Simulation summary

Q: What does r2SCAN+rVV10 give for NbCr3Al2C2 (P3m1)?
A: The unit cell volume (Z = 1) is 94.22 Å³.

Task: estimate the r²SCAN result for LiBe<sub>2</sub>BO<sub>4</sub> (Pmn2<sub>1</sub>, No. 31).
Answer: unit cell volume 111.8 Å³, number of formula units Z 2 and volume per atom 6.990 Å³

Q: What does r²SCAN give for LiSc2Os (Fm-3m)?
A: The volume of the unit cell is 276.0 Å³ and the number of atoms in the cell is 16.

Q: What does MACE-MPA-0 (machine-learned potential) give for PZT 50/50 (Amm2, No. 38)?
A: The unit cell volume is 287.8 Å³ and the number of atoms in the cell is 20.

Task: estimate the GGA-PBEsol result for HfWAg (P4/nmm, No. 129).
Answer: unit cell volume (6 atoms) 104.9 Å³

Q: What does SevenNet-l3i5 (machine-learned potential) give for AlSb (I-4m2)?
A: The cell volume V (4 atoms) is 94.44 Å³.

Q: What does r²SCAN give for Ca2AgO3 (C2/m)?
A: The volume of the conventional unit cell is 162.7 Å³ and the number of formula units Z is 2.

Task: estimate the r2SCAN+rVV10 result for α-PbSnF4 (P4/nmm).
Answer: cell volume V 187.4 Å³ and number of atoms in the cell 12

Task: estimate the r²SCAN result for tetragonal bismuthyl iodide (P4/nmm, No. 129).
Answer: unit cell volume 154.2 Å³ and number of formula units Z 2

Task: estimate the r2SCAN+D3(BJ) result for WReSe<sub>2</sub>Te<sub>2</sub> (P3m1, No. 156).
Answer: cell volume V 138.2 Å³ and number of formula units Z 1

Task: estimate the HSE result for Zn<sub>3</sub>GeO<sub>2</sub>N<sub>2</sub> (Pmc2<sub>1</sub>, No. 26).
Answer: volume of the unit cell (16 atoms) 185.8 Å³

Task: estimate the HISS result for MnGeN2 (P63/mmc).
Answer: unit cell volume (Z = 2) 83.73 Å³ and volume per atom 10.47 Å³

Task: estimate the GGA-PBEsol result for Hf2ZrGeO8 (Pm).
Answer: unit cell volume (Z = 1) 133.8 Å³ and volume per atom 11.15 Å³

Task: estimate the MACE-MPA-0 (machine-learned potential) result for Lu<sub>6</sub>ZnInC<sub>2</sub> (P4/mmm, No. 123).
Answer: unit-cell volume (Z = 1) 216.2 Å³

Task: estimate the r²SCAN result for Ti<sub>2</sub>NbSb (P4/mmm, No. 123).
Answer: unit cell volume 72.43 Å³ and number of formula units Z 1

Task: estimate the r2SCAN+D3(BJ) result for Nb<sub>5</sub>Se<sub>4</sub> (I4/m, No. 87).
Answer: unit cell volume 334.5 Å³ and number of formula units Z 2

Task: estimate the r2SCAN+rVV10 result for Rb4HfSe4 (P42/nmc).
Answer: cell volume V 677.3 Å³ and number of formula units Z 2

Task: estimate the GGA-PBEsol result for Pt<sub>4</sub>Pd<sub>5</sub>Au<sub>3</sub> (Cm, No. 8).
Answer: unit cell volume 366.2 Å³, number of atoms in the cell 24 and volume per atom 15.26 Å³

Task: estimate the GGA-PBEsol result for magnesium tantalate (C2/m, No. 12).
Answer: unit cell volume 222.0 Å³ and number of atoms in the cell 18

Q: What does r²SCAN give for SrCu<sub>2</sub>O<sub>3</sub> (P4/mmm, No. 123)?
A: The unit-cell volume is 155.3 Å³ and the number of formula units Z is 2.

Q: What does r²SCAN give for CsNaTiO<sub>3</sub> (I4mm, No. 107)?
A: The unit cell volume is 181.7 Å³ and the number of formula units Z is 2.

Task: estimate the r²SCAN result for U<sub>2</sub>Ti (P6/mmm, No. 191).
Answer: cell volume V 54.39 Å³, number of formula units Z 1 and volume per atom 18.13 Å³

Task: estimate the PET-MAD-S 1.6 (machine-learned potential) result for PbSi<sub>3</sub> (P-6m2, No. 187).
Answer: volume of the unit cell 198.8 Å³ and number of formula units Z 2

Q: What does PBE+D3 give for magnesium tin nitride (P3m1, No. 156)?
A: The unit-cell volume is 58.45 Å³ and the number of formula units Z is 1.

Task: estimate the PBE+D3(BJ) result for WNbS4 (P-6m2).
Answer: cell volume V 107.9 Å³ and number of atoms in the cell 6

Q: What does HSE give for PtPdAgSb (F-43m, No. 216)?
A: The unit-cell volume (Z = 4) is 274.7 Å³ and the volume per atom is 17.17 Å³.

Q: What does HSE give for BaSrCa4P2As2 (I4mm)?
A: The unit cell volume (20 atoms) is 708.5 Å³.

Task: estimate the MACE-MPA-0+D3(BJ) (machine-learned potential) result for CaBi<sub>2</sub>O<sub>4</sub> (Fd-3m, No. 227).
Answer: cell volume V 986.2 Å³ and number of formula units Z 8

Task: estimate the vdW-DF3-opt2 result for Sb<sub>3</sub>TeBr<sub>7</sub> (P3m1, No. 156).
Answer: unit cell volume 365.1 Å³ and number of formula units Z 1

Q: What does GGA-PBE give for wurtzite beryllium selenide?
A: The cell volume V is 69.75 Å³, the number of formula units Z is 2 and the volume per atom is 17.44 Å³.

Task: estimate the MACE-MPA-0 (machine-learned potential) result for cubic GeTe (Fm-3m).
Answer: volume of the unit cell 217.0 Å³ and number of formula units Z 4

Task: estimate the r²SCAN result for NiCu<sub>6</sub>Al (P4/mmm, No. 123).
Answer: cell volume (8 atoms) 92.54 Å³